[r²SCAN] intermetallic ZrVCo [Imma]: principal component of the electric field gradient at the zirconium site = -4.33 ×10²¹ V/m², EFG asymmetry parameter η at the Zr site = 0.99, Zr quadrupolar coupling constant C_Q (absolute value) = 18.4 MHz, position of the highest-frequency peak in the zirconium NQR spectrum = 4.88 MHz, principal component of the electric field gradient at the vanadium site = 1.06 ×10²¹ V/m², EFG asymmetry parameter η at the V site = 0.69
[r²SCAN] thallium magnesium mercury fluoride (Tl3MgHg2F9) [P-3m1]: m*_DOS (electrons) = 2.7 mₑ, conduction band effective density of states N_c at 300 K = 1.1e+20 cm^-3, energy difference between the first and second conduction bands = 0.67 eV, effective mass of a hole (m*_h) = 5.4 mₑ, m*_DOS,h = 18 mₑ, N_V (300 K) = 1.9e+21 cm^-3
[r²SCAN] silver magnesium tin selenide (AgMgSn2Se4) [P2/m]: principal component of the electric field gradient at the silver site = 0.83 ×10²¹ V/m², EFG asymmetry parameter η at the Ag site = 0.61, principal component of the electric field gradient at the magnesium site = 0.18 ×10²¹ V/m², EFG asymmetry parameter η at the Mg site = 0.34, Mg quadrupolar coupling constant C_Q (absolute value) = 0.853 MHz, position of the highest-frequency peak in the magnesium NQR spectrum = 0.250 MHz
[LDA] magnesium cadmium tin antimonide (MgCdSn2Sb4) [I-4]: atomic volume = 33.4 A^3/atom
[r2SCAN with HSE06 band edges] Be2GeSiAs4 [I-4], Fe on Ge's site: number of unpaired spins in charge state 0 = 4, number of unpaired spins in charge state -1 = 5
[r2SCAN with HSE06 band edges] ε-bismuth oxide [Pccn], tin-for-bismuth substitution: (+/-) CTL above the VBM = 1.86 eV, (+/-) CTL below the CBM = 1.41 eV
[r2SCAN+rVV10] barium calcium palladium antimonide (Ba2CaPd3Sb4) [P-4m2]: Re(ε) at 633 nm = 2.3, imaginary permittivity ε″ at 633 nm = 6.7
[r²SCAN] rock-salt InP [Fm-3m]: CIELAB lightness L* = 76, CIELAB red-green coordinate a* = -3, CIELAB b* = -9, chroma C* = 9
[r2SCAN+rVV10] scandium tantalum sulfide (ScTaS4) [C2/m]: atomic volume = 21.2 A^3/atom
[r2SCAN, against HSE06's band edges] calcium magnesium titanium oxide (CaMgTi2O6) [R3], fluorine at an interstitial site: donor level below the CBM = 3.02 eV, acceptor ionisation energy (E_A − E_V) = 2.24 eV, depth of the defect's deepest level from the nearer band edge = 2.24 eV
[r²SCAN] scandium magnesium carbide (Sc2Mg2C) [R-3m]: bulk modulus B = 60 GPa
[r2SCAN+rVV10 with HSE06 band edges] Rb3Pr3P4S16 [P-1], nitrogen-for-sulfur substitution, site 2i at 0.45 0.1 0.38 (remark: further charges may be stable; 4f levels left out): (+/-) CTL above the VBM = 0.94 eV, (+/-) CTL below the CBM = 2.33 eV
[r2SCAN+rVV10] TaNi2(001) [I4/mmm] on top of CaMg2N2(0001) [P-3m1] (remark: this method failed a lab check: work of separation): work per unit area to separate the interface into two free surfaces = 1.91 J m-2
[r²SCAN] NbSbO4 [P-1]: average Bader charge of Nb = 2.84 e, average Bader charge of Sb = 2.03 e, average Bader charge of O = -1.22 e
[GW (G0W0 from r2SCAN)] LiCaAs [Pnma]: calculated E_g = 2.40 eV
[r2SCAN with HSE06 band edges] monoclinic barium orthotitanate, oxygen self-interstitial (remark: further charges may be stable): (2+/+) CTL above the VBM = 0.20 eV, (2+/+) CTL below the CBM = 5.54 eV, (+/0) CTL above the VBM = 0.80 eV, (+/0) CTL below the CBM = 4.93 eV, (0/2-) CTL above the VBM = 2.49 eV, (0/2-) CTL below the CBM = 3.25 eV